Formula  Symmetry  Theory  Result
In3GaSbP3  Amm2  MACE-MPA-0 (machine-learned potential)  unit-cell volume 436.0 Å³; number of formula units Z 2; volume per atom 27.25 Å³
BaAu2Ga2  I4/mmm  SOGGA  unit-cell volume (10 atoms) 220.6 Å³
CaAl2SiGeO8  P3  r²SCAN  unit-cell volume (Z = 1) 172.1 Å³; volume per atom 13.24 Å³
WAu3  Pmmm  HSE  unit-cell volume (Z = 1) 67.72 Å³; volume per atom 16.93 Å³
NaNbS2  P63/mmc  PW91  unit-cell volume (8 atoms) 146.2 Å³
cubic InPd2Hf  Fm-3m  GGA-PBEsol  unit-cell volume (Z = 4) 274.4 Å³; volume per atom 17.15 Å³
hexagonal MoWS4  P-6m2  SevenNet-l3i5+D3(BJ) (machine-learned potential)  unit-cell volume 104.8 Å³; number of formula units Z 1
triclinic C14H14ClNO4  P-1  r²SCAN+rVV10  unit-cell volume (68 atoms) 629.0 Å³
orthorhombic CrCaB3O7  Cmme  PBE+U  unit-cell volume (48 atoms) 434.4 Å³; volume per atom 9.050 Å³
La8As4Sb3P  I4/mmm  GGA-PBEsol  unit-cell volume 965.9 Å³; number of atoms in the cell 32
CdMnTe2  Pm  PET-OMat-S (machine-learned potential)  unit-cell volume (4 atoms) 136.5 Å³; volume per atom 34.12 Å³
monoclinic HgP4  P21/c  r²SCAN  unit-cell volume (10 atoms) 217.3 Å³; volume per atom 21.73 Å³
triclinic C12H10Cl2HgN2O4  P-1  r²SCAN+rVV10  unit-cell volume (Z = 1) 336.7 Å³; volume per atom 10.86 Å³
triclinic NbBiBa2O6  P-1  SevenNet-0 (machine-learned potential)  unit-cell volume (Z = 1) 163.1 Å³
rhombohedral SnInAg2Sb2  R3m  r²SCAN  unit-cell volume (hexagonal axes, 18 atoms) 463.0 Å³; volume per atom 25.72 Å³
orthorhombic Zn4Ag3CuLi  Imm2  GGA-PBEsol  unit-cell volume 258.2 Å³; number of atoms in the cell 18
Hg5Se4Te  I-4m2  DFT-LDA  unit-cell volume 585.0 Å³; number of formula units Z 2
tetragonal AlScN2  P-4m2  GGA-PBEsol  unit-cell volume 49.13 Å³; number of formula units Z 1
rhombohedral SnPbTe2  R-3m  r²SCAN  unit-cell volume (hexagonal axes, 12 atoms) 403.5 Å³
rhombohedral ordered LiTa0.5Nb0.5O3  R-3  DFT-LDA  unit-cell volume (hexagonal axes) 308.6 Å³; number of atoms in the cell 30
cubic CoAl3  Pm-3m  optB88-vdW  unit-cell volume (Z = 1) 54.41 Å³
orthorhombic CuNi3  Cmmm  GGA-PBEsol  unit-cell volume 84.62 Å³; number of atoms in the cell 8
La2Ir2In  P4/mbm  r²SCAN  unit-cell volume 238.2 Å³; number of atoms in the cell 10; volume per atom 23.82 Å³
Sr2CuPtO6  I4/m  r²SCAN  unit-cell volume (Z = 2) 242.8 Å³